First-principles data

| compound | symmetry | method | result |
|---|---|---|---|
| TaBe₄C₃ (tantalum beryllium carbide) | No. 156 | r²SCAN | conventional cell volume (Z = 2) 126.6 Å³ |
| Ca₂LaV₂O₇ (calcium lanthanum vanadium oxide) | No. 36 | r²SCAN | unit cell volume (48 atoms) 577.0 Å³ |
| PbHgS | P21/m | r²SCAN+rVV10 | unit cell volume 173.0 Å³; number of atoms in the cell 6 |
| TiNbCrN₃ (titanium niobium chromium nitride) | No. 164 | GGA-PBEsol | unit cell volume 113.4 Å³; number of formula units Z 2; volume per atom 9.446 Å³ |